## rhombohedral Tl4Y3NpS8 [R-3m, rhombohedral]
r2SCAN+rVV10 results
density of states effective mass for electrons: 1.1 mₑ
300 K effective density of conduction-band states NC: 2.9e+19 cm^-3
energy of the next same-spin conduction band above the lowest conduction band: 0.09 eV
effective mass of holes: 2.0 mₑ
density-of-states mass md* for holes: 4.5 mₑ
NV (300 K): 2.4e+20 cm^-3

## orthorhombic Y5P4Se [Immm, orthorhombic]
r²SCAN results
minimum Y–P interatomic distance: 2.76 Å
minimum Y–Se interatomic distance: 2.84 Å